DFT results

When Zn5S2Se2Te (No. 44) is calculated with DFT (PBEsol), the cell volume is 441.5 Å³, the number of formula units Z is 2 and the volume per atom is 22.07 Å³. We ran r2SCAN meta-GGA on HfZrNb2Ge2 (No. 107) and found that its conventional cell volume is 221.1 Å³ and its number of formula units Z is 2. We ran PET-OMat-S+D3(BJ) (machine-learned potential) on Sb2STe2 (No. 160) and found that its unit cell volume (hexagonal axes) is 435.2 Å³, its number of atoms in the cell is 15 and its volume per atom is 29.01 Å³. When HfNb3Ru2N6 (P3m1) is calculated with DFT (PBEsol), the unit cell volume (12 atoms) is 127.2 Å³.